DFT results

[RPBE] La2GaAl3 (Fmmm), (111) surface (remark: on (111), next to Al and La): dissociation barrier of adsorbed N2 (RPBE) = 0.39 eV